First-principles data

We ran hybrid DFT (HSE06) on silver plumbite (No. 15) and found that its unit cell volume (20 atoms) is 367.6 Å³ and its volume per atom is 18.38 Å³.
We ran DFT (r2SCAN) on Nb2V2B3 (C2/m) and found that its unit cell volume (14 atoms) is 172.0 Å³ and its volume per atom is 12.29 Å³.
We ran HSE03 on Y₂AsBi (No. 123) and found that its volume of the conventional unit cell (Z = 1) is 111.8 Å³ and its volume per atom is 27.96 Å³.
We ran DFT (r2SCAN) on Mg₂Cd₃O₅ (No. 44) and found that its conventional cell volume is 286.8 Å³ and its number of atoms in the cell is 20.